Within r2SCAN, monoclinic MgTi2S4 (C2/m, No. 12) is found to have a plasma frequency of 0.97 eV, a rms Fermi velocity of 1.71 ×10⁵ m/s, a resistivity times mean free path of 98.0 ×10⁻¹⁶ Ω m², a lowest plasma frequency of 0.76 eV, a highest plasma frequency of 1.12 eV and a resistivity times mean free path along best axis of 80.9 ×10⁻¹⁶ Ω m².
Within r2SCAN+rVV10, PdSn4Se3 (Pm) is found to have a plasma frequency of 3.50 eV, a rms Fermi velocity of 7.90 ×10⁵ m/s, a resistivity times mean free path of 34.4 ×10⁻¹⁶ Ω m², a lowest plasma frequency of 0.74 eV, a highest plasma frequency of 4.27 eV and a resistivity times mean free path along best axis of 23.1 ×10⁻¹⁶ Ω m².
trigonal Pt2Ga2Al (P-3m1, No. 164) was studied in r2SCAN, where its plasma frequency equals 5.59 eV, its rms Fermi velocity equals 10.5 ×10⁵ m/s, its resistivity times mean free path equals 16.6 ×10⁻¹⁶ Ω m², its lowest plasma frequency equals 4.72 eV, its highest plasma frequency equals 5.98 eV and its resistivity times mean free path along best axis equals 14.5 ×10⁻¹⁶ Ω m².
Within r2SCAN, CaY2Pd9 (P4/mmm) is found to have a plasma frequency of 4.03 eV, a rms Fermi velocity of 4.30 ×10⁵ m/s, a resistivity times mean free path of 15.7 ×10⁻¹⁶ Ω m², a lowest plasma frequency of 3.82 eV, a highest plasma frequency of 4.13 eV and a resistivity times mean free path along best axis of 15.0 ×10⁻¹⁶ Ω m².
tetragonal ZrSnSb (P4/nmm, No. 129) was studied in r2SCAN, where its plasma frequency equals 4.44 eV, its rms Fermi velocity equals 7.19 ×10⁵ m/s, its resistivity times mean free path equals 19.1 ×10⁻¹⁶ Ω m², its lowest plasma frequency equals 2.17 eV, its highest plasma frequency equals 5.22 eV and its resistivity times mean free path along best axis equals 14.1 ×10⁻¹⁶ Ω m².
Y2Ni5B4 (C2/m) was studied in r2SCAN, where its plasma frequency equals 3.05 eV, its rms Fermi velocity equals 3.13 ×10⁵ m/s, its resistivity times mean free path equals 18.1 ×10⁻¹⁶ Ω m², its lowest plasma frequency equals 2.53 eV, its highest plasma frequency equals 3.75 eV and its resistivity times mean free path along best axis equals 12.1 ×10⁻¹⁶ Ω m².
HfTiCr4 (F-43m) was studied in r2SCAN, where its plasma frequency equals 4.15 eV, its rms Fermi velocity equals 4.37 ×10⁵ m/s and its resistivity times mean free path equals 13.2 ×10⁻¹⁶ Ω m².
Within r2SCAN, hexagonal Y3PdAl5 (P-62m, No. 189) is found to have a plasma frequency of 3.11 eV, a rms Fermi velocity of 5.05 ×10⁵ m/s, a resistivity times mean free path of 26.5 ×10⁻¹⁶ Ω m², a lowest plasma frequency of 3.04 eV, a highest plasma frequency of 3.15 eV and a resistivity times mean free path along best axis of 25.6 ×10⁻¹⁶ Ω m².
Sr4LaTe5 (I4/mmm) was studied in r2SCAN+rVV10, where its plasma frequency equals 2.04 eV, its rms Fermi velocity equals 5.24 ×10⁵ m/s, its resistivity times mean free path equals 64.4 ×10⁻¹⁶ Ω m², its lowest plasma frequency equals 0.68 eV, its highest plasma frequency equals 2.45 eV and its resistivity times mean free path along best axis equals 45.3 ×10⁻¹⁶ Ω m².
Within r2SCAN, monoclinic BaAu4 (C2/m, No. 12) is found to have a plasma frequency of 4.07 eV, a rms Fermi velocity of 7.88 ×10⁵ m/s, a resistivity times mean free path of 24.6 ×10⁻¹⁶ Ω m², a lowest plasma frequency of 2.93 eV, a highest plasma frequency of 5.08 eV and a resistivity times mean free path along best axis of 17.4 ×10⁻¹⁶ Ω m².
monoclinic AgGaAl4 (P2/c, No. 13) was studied in r2SCAN, where its plasma frequency equals 8.01 eV, its rms Fermi velocity equals 11.0 ×10⁵ m/s, its resistivity times mean free path equals 9.06 ×10⁻¹⁶ Ω m², its lowest plasma frequency equals 7.16 eV, its highest plasma frequency equals 8.47 eV and its resistivity times mean free path along best axis equals 8.28 ×10⁻¹⁶ Ω m².
orthorhombic Zr3InN (Cmcm, No. 63) was studied in r2SCAN, where its plasma frequency equals 3.55 eV, its rms Fermi velocity equals 4.34 ×10⁵ m/s, its resistivity times mean free path equals 17.7 ×10⁻¹⁶ Ω m², its lowest plasma frequency equals 1.93 eV, its highest plasma frequency equals 5.02 eV and its resistivity times mean free path along best axis equals 9.34 ×10⁻¹⁶ Ω m².
tetragonal Sc11Si10 (I4/mmm, No. 139) was studied in r2SCAN, where its plasma frequency equals 1.32 eV, its rms Fermi velocity equals 1.39 ×10⁵ m/s, its resistivity times mean free path equals 43.7 ×10⁻¹⁶ Ω m², its lowest plasma frequency equals 1.13 eV, its highest plasma frequency equals 1.40 eV and its resistivity times mean free path along best axis equals 38.0 ×10⁻¹⁶ Ω m².
Within r2SCAN, monoclinic Pd2Ag (C2/m, No. 12) is found to have a plasma frequency of 4.69 eV, a rms Fermi velocity of 3.73 ×10⁵ m/s, a resistivity times mean free path of 9.95 ×10⁻¹⁶ Ω m², a lowest plasma frequency of 4.06 eV, a highest plasma frequency of 5.55 eV and a resistivity times mean free path along best axis of 6.58 ×10⁻¹⁶ Ω m².
Within r2SCAN, monoclinic CuAgAl (C2/m, No. 12) is found to have a plasma frequency of 7.39 eV, a rms Fermi velocity of 11.2 ×10⁵ m/s, a resistivity times mean free path of 10.5 ×10⁻¹⁶ Ω m², a lowest plasma frequency of 7.07 eV, a highest plasma frequency of 7.83 eV and a resistivity times mean free path along best axis of 9.70 ×10⁻¹⁶ Ω m².
Y5SbTe4 (I4/mmm) was studied in r2SCAN+rVV10, where its plasma frequency equals 3.69 eV, its rms Fermi velocity equals 5.84 ×10⁵ m/s, its resistivity times mean free path equals 21.9 ×10⁻¹⁶ Ω m², its lowest plasma frequency equals 1.92 eV, its highest plasma frequency equals 4.31 eV and its resistivity times mean free path along best axis equals 16.4 ×10⁻¹⁶ Ω m².
Within r2SCAN, tetragonal SrRhGe2Si (I4mm, No. 107) is found to have a plasma frequency of 4.49 eV, a rms Fermi velocity of 6.61 ×10⁵ m/s, a resistivity times mean free path of 17.1 ×10⁻¹⁶ Ω m², a lowest plasma frequency of 4.19 eV, a highest plasma frequency of 5.03 eV and a resistivity times mean free path along best axis of 13.2 ×10⁻¹⁶ Ω m².
Within r2SCAN, Pd2AgGe4 (R-3m) is found to have a plasma frequency of 5.83 eV, a rms Fermi velocity of 7.75 ×10⁵ m/s, a resistivity times mean free path of 12.0 ×10⁻¹⁶ Ω m², a lowest plasma frequency of 4.61 eV, a highest plasma frequency of 6.36 eV and a resistivity times mean free path along best axis of 10.2 ×10⁻¹⁶ Ω m².
Within r2SCAN, monoclinic Zr2Cr4Fe3C3 (C2/c, No. 15) is found to have a plasma frequency of 1.99 eV, a rms Fermi velocity of 1.91 ×10⁵ m/s, a resistivity times mean free path of 25.0 ×10⁻¹⁶ Ω m², a lowest plasma frequency of 1.81 eV, a highest plasma frequency of 2.19 eV and a resistivity times mean free path along best axis of 20.6 ×10⁻¹⁶ Ω m².
Within r2SCAN, monoclinic NbV6Mo3 (P2_1/m, No. 11) is found to have a plasma frequency of 4.51 eV, a rms Fermi velocity of 3.42 ×10⁵ m/s, a resistivity times mean free path of 9.40 ×10⁻¹⁶ Ω m², a lowest plasma frequency of 4.20 eV, a highest plasma frequency of 4.71 eV and a resistivity times mean free path along best axis of 8.67 ×10⁻¹⁶ Ω m².
Within r2SCAN, Ti3Ru4Ga (R-3m) is found to have a plasma frequency of 3.78 eV, a rms Fermi velocity of 3.71 ×10⁵ m/s, a resistivity times mean free path of 14.5 ×10⁻¹⁶ Ω m², a lowest plasma frequency of 3.72 eV, a highest plasma frequency of 3.88 eV and a resistivity times mean free path along best axis of 13.4 ×10⁻¹⁶ Ω m².
trigonal PbIr2O6 (P-31m, No. 162) was studied in r2SCAN, where its plasma frequency equals 2.03 eV, its rms Fermi velocity equals 2.49 ×10⁵ m/s, its resistivity times mean free path equals 33.1 ×10⁻¹⁶ Ω m², its lowest plasma frequency equals 1.85 eV, its highest plasma frequency equals 2.11 eV and its resistivity times mean free path along best axis equals 29.7 ×10⁻¹⁶ Ω m².
hexagonal Mg3HfZr (P6_3mc, No. 186) was studied in r2SCAN, where its plasma frequency equals 3.64 eV, its rms Fermi velocity equals 4.26 ×10⁵ m/s, its resistivity times mean free path equals 17.2 ×10⁻¹⁶ Ω m², its lowest plasma frequency equals 2.54 eV, its highest plasma frequency equals 4.08 eV and its resistivity times mean free path along best axis equals 13.9 ×10⁻¹⁶ Ω m².
tetragonal MnPt2Au (I4/mmm, No. 139) was studied in r2SCAN, where its plasma frequency equals 4.51 eV, its rms Fermi velocity equals 4.94 ×10⁵ m/s, its resistivity times mean free path equals 13.0 ×10⁻¹⁶ Ω m², its lowest plasma frequency equals 3.80 eV, its highest plasma frequency equals 4.83 eV and its resistivity times mean free path along best axis equals 11.8 ×10⁻¹⁶ Ω m².
Within r2SCAN, trigonal Pd7Au2 (P-31m, No. 162) is found to have a plasma frequency of 5.69 eV, a rms Fermi velocity of 4.33 ×10⁵ m/s, a resistivity times mean free path of 8.58 ×10⁻¹⁶ Ω m², a lowest plasma frequency of 5.66 eV, a highest plasma frequency of 5.71 eV and a resistivity times mean free path along best axis of 8.42 ×10⁻¹⁶ Ω m².
rhombohedral Re6P13 (R-3, No. 148) was studied in r2SCAN, where its plasma frequency equals 1.38 eV, its rms Fermi velocity equals 1.66 ×10⁵ m/s, its resistivity times mean free path equals 46.7 ×10⁻¹⁶ Ω m², its lowest plasma frequency equals 0.71 eV, its highest plasma frequency equals 2.17 eV and its resistivity times mean free path along best axis equals 19.1 ×10⁻¹⁶ Ω m².
monoclinic RuBiAs (P2_1/c, No. 14) was studied in r2SCAN, where its plasma frequency equals 2.50 eV, its rms Fermi velocity equals 3.31 ×10⁵ m/s, its resistivity times mean free path equals 28.2 ×10⁻¹⁶ Ω m², its lowest plasma frequency equals 1.98 eV, its highest plasma frequency equals 2.82 eV and its resistivity times mean free path along best axis equals 23.0 ×10⁻¹⁶ Ω m².
Within r2SCAN, tetragonal FeCo5Al4 (P4/mmm, No. 123) is found to have a plasma frequency of 3.68 eV, a rms Fermi velocity of 5.21 ×10⁵ m/s, a resistivity times mean free path of 20.1 ×10⁻¹⁶ Ω m², a lowest plasma frequency of 2.89 eV, a highest plasma frequency of 4.02 eV and a resistivity times mean free path along best axis of 16.8 ×10⁻¹⁶ Ω m².
Within r2SCAN, orthorhombic LaCo2Ni3 (Pmma, No. 51) is found to have a plasma frequency of 3.27 eV, a rms Fermi velocity of 3.10 ×10⁵ m/s, a resistivity times mean free path of 17.6 ×10⁻¹⁶ Ω m², a lowest plasma frequency of 3.04 eV, a highest plasma frequency of 3.66 eV and a resistivity times mean free path along best axis of 14.7 ×10⁻¹⁶ Ω m².
Within r2SCAN, orthorhombic Sc4ZrIn (Pmmm, No. 47) is found to have a plasma frequency of 2.69 eV, a rms Fermi velocity of 2.56 ×10⁵ m/s, a resistivity times mean free path of 19.9 ×10⁻¹⁶ Ω m², a lowest plasma frequency of 2.00 eV, a highest plasma frequency of 3.66 eV and a resistivity times mean free path along best axis of 12.2 ×10⁻¹⁶ Ω m².
orthorhombic RuGa6 (Cmcm, No. 63) was studied in r2SCAN, where its plasma frequency equals 3.21 eV, its rms Fermi velocity equals 5.49 ×10⁵ m/s, its resistivity times mean free path equals 28.1 ×10⁻¹⁶ Ω m², its lowest plasma frequency equals 2.44 eV, its highest plasma frequency equals 3.98 eV and its resistivity times mean free path along best axis equals 19.7 ×10⁻¹⁶ Ω m².
orthorhombic MoCr2Ga (Ama2, No. 40) was studied in r2SCAN, where its plasma frequency equals 2.91 eV, its rms Fermi velocity equals 3.10 ×10⁵ m/s, its resistivity times mean free path equals 19.0 ×10⁻¹⁶ Ω m², its lowest plasma frequency equals 2.83 eV, its highest plasma frequency equals 2.98 eV and its resistivity times mean free path along best axis equals 18.0 ×10⁻¹⁶ Ω m².